First-principles data

According to r²SCAN, CsBiF6 in R-3 has an energy cost of F<sub>2</sub> loss of 2.64 eV per molecule and a mass loss as F<sub>2</sub> in the first decomposition step of 6.3 %.

At the r²SCAN level, GdAgF4 in I41/amd shows an energy cost of F<sub>2</sub> loss of 4.32 eV per molecule and a mass loss as F<sub>2</sub> in the first decomposition step of 2.8 %.